## Sc8Ni2Ru (space group C2/m)
DFT-r2SCAN results
shear modulus: 27.7 GPa
Young's modulus: 74.8 GPa
Poisson ratio: 0.35
density: 4.44 g/cm³
hydrostatic bulk modulus: 83.3 GPa
universal anisotropy index: 0.31

## SrLaAgS3 (space group Pnma)
r2SCAN shifted to the HSE06 gap results
refractive index at long wavelengths: 2.47
electronic permittivity: 6.09
refractive index at 589 nm: 2.64
birefringence at long wavelengths: 0.009
birefringence at 589 nm: 0.008
onset of direct absorption at 1 per μm: 2.77 eV

## cristobalite-type BPO4 (space group I-4), at 300 K
DFT-r2SCAN results
lattice thermal conductivity: 52 W/(m K)
isotopically pure lattice thermal conductivity: 53 W/(m K)
lattice thermal conductivity in 100 nm grains: 30 W/(m K)
lattice thermal diffusivity: 26 mm²/s
isochoric heat capacity: 2.04 MJ/(m³ K)
heat capacity weighted anharmonic linewidth percent of frequency: 0.65

## monoclinic Br3Zn (space group C2), constrained to the CdBr3 lattice
DFT-r2SCAN results
remark: doubtful: it relaxed to a cell whose proportions differ from the given one's by over 8%
lowest optical phonon at the zone centre (negative if imaginary): 31.49 cm⁻¹